Calculated properties

formula, space group, theory, result
CaLa3N4, Pm-3m, r2SCAN, nearest-neighbour bond length d(Ca–N) 2.60 Å; nearest-neighbour bond length d(La–N) 2.60 Å
Tl6MgI2Br6, "Fm-3m, No. 225", r2SCAN+rVV10, nearest-neighbour bond length d(Mg–Br) 2.74 Å; nearest-neighbour bond length d(Tl–I) 3.33 Å
Yb2Pd2In, "P4/mbm, No. 127", r2SCAN, closest Pd–Pd contact distance 2.79 Å; nearest-neighbour bond length d(Yb–Pd) 2.86 Å; nearest-neighbour bond length d(Pd–In) 2.93 Å
V4Sn2CN, "P-3m1, No. 164", r2SCAN, nearest-neighbour bond length d(V–N) 2.04 Å; nearest-neighbour bond length d(V–C) 2.06 Å; nearest-neighbour bond length d(V–Sn) 2.88 Å
Y3Ir8Zn, "R3m, No. 160", r2SCAN, closest Ir–Ir contact distance 2.61 Å; nearest-neighbour bond length d(Ir–Zn) 2.83 Å; nearest-neighbour bond length d(Y–Ir) 3.00 Å
Ca2ZrTiN4, "P2/m, No. 10", r2SCAN, nearest-neighbour bond length d(Ti–N) 2.15 Å; nearest-neighbour bond length d(Zr–N) 2.22 Å; nearest-neighbour bond length d(Ca–N) 2.42 Å
CrCo3Ni12, "P4/mmm, No. 123", r2SCAN, closest Ni–Ni contact distance 2.46 Å; nearest-neighbour bond length d(Co–Ni) 2.47 Å; nearest-neighbour bond length d(Cr–Ni) 2.47 Å
CoPt12In3, "P4/mmm, No. 123", r2SCAN, nearest-neighbour bond length d(Co–Pt) 2.72 Å; closest Pt–Pt contact distance 2.72 Å; nearest-neighbour bond length d(Pt–In) 2.81 Å
BaPd2SnAs, "I4/mmm, No. 139", r2SCAN, nearest-neighbour bond length d(Pd–As) 2.63 Å; nearest-neighbour bond length d(Pd–Sn) 2.73 Å; nearest-neighbour bond length d(Ba–As) 3.39 Å
BaMg3Zn, "P63/mmc, No. 194", r2SCAN, nearest-neighbour bond length d(Mg–Zn) 2.73 Å; nearest-neighbour bond length d(Ba–Mg) 3.62 Å
Fr2LiSmI6, "Fm-3m, No. 225", r2SCAN+rVV10, nearest-neighbour bond length d(Li–I) 2.94 Å; nearest-neighbour bond length d(Sm–I) 3.05 Å; nearest-neighbour bond length d(Fr–I) 4.24 Å
Y4RuGa12, "Im-3m, No. 229", r2SCAN, nearest-neighbour bond length d(Ru–Ga) 2.49 Å; closest Ga–Ga contact distance 2.79 Å; nearest-neighbour bond length d(Y–Ga) 3.03 Å